First-principles data

Compound	Symmetry	Functional	Ratio of POP to total scattering rate for electrons in the pristine crystal at T = 600 K [%]	Thermoelectric power factor (PF) anisotropy ratio, best/worst axis, with electron doping optimised for the best axis (AMSET, T = 600 K)	n-type PF_max at 600 K (AMSET, best axis) [μW/(cm K²)]	n-type electrical conductivity from AMSET at a carrier density of 10¹⁹ cm⁻³ and T = 600 K [S/cm]	AMSET carrier mobility at an n-type doping level of 10¹⁹ cm⁻³ and T = 600 K [cm²/(V s)]
wurtzite-stannite Cu₂CdGeS₄	Pmn2₁	AMSET without the carriers' screening of phonons (r2SCAN's bands fitted to HSE06's, with spin-orbit coupling)	93	1.2	6.4	158	98